First-principles data

At the r2SCAN meta-GGA level, Hf3N4 (space group C2/m) (calculated at 600 K) shows a wavenumber below which modes carry 50% of the heat in a polycrystal with 100 nm grains of 106 1/cm and a wavenumber below which modes carry 90% of the heat in a polycrystal with 100 nm grains of 365 1/cm. At the r2SCAN+rVV10 level, BaAu2SiS4 (space group I222) (at 600 K) shows a wavenumber below which modes carry 50% of the heat in a polycrystal with 100 nm grains of 34 1/cm and a wavenumber below which modes carry 90% of the heat in a polycrystal with 100 nm grains of 78 1/cm. At the r2SCAN meta-GGA level, O4Pd3Tl (space group Fm-3m) (calculated at 600 K) shows a wavenumber below which modes carry 50% of the heat in a polycrystal with 100 nm grains of 106 1/cm and a wavenumber below which modes carry 90% of the heat in a polycrystal with 100 nm grains of 406 1/cm. At the r2SCAN+rVV10 level, Ba3STe2 (space group P-3m1) (calculated at 300 K) shows a wavenumber below which modes carry 50% of the heat in a polycrystal with 100 nm grains of 52 1/cm and a wavenumber below which modes carry 90% of the heat in a polycrystal with 100 nm grains of 87 1/cm. According to r2SCAN meta-GGA, winstanleyite (O8Te3Ti) (calculated at 300 K) has a wavenumber below which modes carry 50% of the heat in a polycrystal with 100 nm grains of 65 1/cm and a wavenumber below which modes carry 90% of the heat in a polycrystal with 100 nm grains of 350 1/cm. According to r2SCAN meta-GGA, RbCr5S8 (space group C2/m) (at 300 K) has a wavenumber below which modes carry 50% of the heat in a polycrystal with 100 nm grains of 118 1/cm and a wavenumber below which modes carry 90% of the heat in a polycrystal with 100 nm grains of 217 1/cm. According to r2SCAN+rVV10, Ag2AlMnSe4 (space group I-4) (calculated at 300 K) has a wavenumber below which modes carry 50% of the heat in a polycrystal with 100 nm grains of 28 1/cm and a wavenumber below which modes carry 90% of the heat in a polycrystal with 100 nm grains of 93 1/cm. According to r2SCAN meta-GGA, Al10O16Zn (space group R3m) (calculated at 300 K) has a wavenumber below which modes carry 50% of the heat in a polycrystal with 100 nm grains of 135 1/cm and a wavenumber below which modes carry 90% of the heat in a polycrystal with 100 nm grains of 299 1/cm. At the r2SCAN meta-GGA level, AlP (space group P42/mnm) (calculated at 600 K) shows a wavenumber below which modes carry 50% of the heat in a polycrystal with 100 nm grains of 124 1/cm and a wavenumber below which modes carry 90% of the heat in a polycrystal with 100 nm grains of 268 1/cm. At the r2SCAN meta-GGA level, Li2ZnGeO4 (space group Pc) (at 300 K) shows a wavenumber below which modes carry 50% of the heat in a polycrystal with 100 nm grains of 80 1/cm and a wavenumber below which modes carry 90% of the heat in a polycrystal with 100 nm grains of 188 1/cm. At the r2SCAN meta-GGA level, P2S7Zn2 (space group C2) (calculated at 600 K) shows a wavenumber below which modes carry 50% of the heat in a polycrystal with 100 nm grains of 43 1/cm and a wavenumber below which modes carry 90% of the heat in a polycrystal with 100 nm grains of 74 1/cm. According to r2SCAN+U, Bi2NiO6Pt (space group R3) (calculated at 600 K) has a wavenumber below which modes carry 50% of the heat in a polycrystal with 100 nm grains of 47 1/cm and a wavenumber below which modes carry 90% of the heat in a polycrystal with 100 nm grains of 127 1/cm.